Simulation summary

## La3PSe6 in #36
HSE06 hybrid DFT results
clamped-ion dielectric permittivity ε(∞): 6.48
refraction index: 2.55
refractive index anisotropy (Δn): 0.064
reflectivity below the band gap: 0.190
electronic contribution to the polarizability: 46.6 Å³ per formula unit

## MgIn2S4 in Fd-3m
a fit to the RPA's screening (on r2SCAN's bands) results
range-separation parameter μ: 1.25 Å⁻¹

## Mg2SCl2 in P-3m1
r2SCAN+rVV10 results
layer thickness z_max − z_min from atomic coordinates: 5.73 Å
layer strain upon isolation from the bulk: 0.0 %
centre-to-centre layer separation in the crystal: 8.81 Å
distance of closest approach between atoms of different layers: 3.74 Å

## monolayer MoS2 on AuAl2(111)
r2SCAN+rVV10 results
work of adhesion W_adh for rigid separation: 0.724 J m⁻²
interlayer distance: 2.38 Å
contact work function: 4.445 eV

## Mg2Rh6C in #225
DFT (PBEsol) results
VRH Poisson's ratio: 0.298
polycrystalline longitudinal elastic wave velocity vl: 6.107 km/s
vt (polycrystal): 3.277 km/s
Debye temperature from elastic constants: 459.7 K

## ScPdP in #157, Au_Pd center, site fraction 1/9
rMS-RPBEl results
remark: doubtful: it includes the strain energy of another functional's geometry
ΔE_sub: 1.11 eV

## ZrAuZn in #107
r2SCAN meta-GGA results
D(E) averaged from about 0.2 eV below to about 0.2 eV above EF: 0.764 states/eV per atom
average Fermi velocity: 4.398 10⁵ m/s
VRH shear modulus G: 34.55 GPa
Young's modulus (Voigt–Reuss–Hill average): 95.12 GPa
second-order elastic constant C11: 140.1 GPa
second-order elastic constant C12: 123.7 GPa

## Mn3Ni12Ga in #123
r2SCAN meta-GGA results
V/N: 11.1 A^3/atom

## CaZrPd2 in #123
r2SCAN meta-GGA results
D(E) averaged from about 0.2 eV below to about 0.2 eV above EF: 0.610 states/eV per atom
ħω_p (directional average): 4.646 eV
Drude plasma frequency for light polarized in the basal plane: 4.975 eV
c-axis Drude plasma frequency: 3.904 eV
orientation-averaged ρλ product: 12.66 10⁻¹⁶ Ω m²
ρλ figure of merit for basal-plane transport: 11.61 10⁻¹⁶ Ω m²

## HgCd3Se8(3-1-21) slab in #148
r2SCAN+rVV10 results
surface energy: 0.49 J m⁻²

## CsAgCoCl4 in P21/m
r2SCAN+U+rVV10 shifted to the HSE06 gap results
optical absorption edge at 1 μm⁻¹ (direct transitions only): 4.13 eV
calculated absorption threshold measured from the band-gap energy: 0.07 eV
optical absorption edge at 10 μm⁻¹ (direct transitions only): 4.43 eV
α_dir(589 nm): 0.00 per μm
theoretical maximum power conversion efficiency of a 0.5 μm thick solar cell from direct absorption: 0.0 %

## OII-hafnium dioxide
r2SCAN meta-GGA results
mean linear CTE at 300 K: 8.4 ppm/K
mean coefficient of linear thermal expansion from 300 to 1000 K: 9.7 ppm/K
coefficient of thermal expansion at 300 K in the full quasiharmonic approximation: 8.9 ppm/K
mode-averaged Grüneisen parameter ⟨γ⟩ at T = 300 K: 1.91
thermal pressure slope αV·KT at 300 K: 6.0 MPa/K
zero-point volume expansion: 0.69 % of volume
lab value: HfO2 (monoclinic, baddeleyite type, P21/c): linear thermal expansion coefficient 5.85 10⁻⁶/K